Simulation summary

Q: What does r2SCAN+rVV10 give for RhPtSe4 (P2/m)?
A: The minimum rhodium–selenium bond distance d_min is 2.47 Å and the minimum platinum–selenium bond distance d_min is 2.51 Å.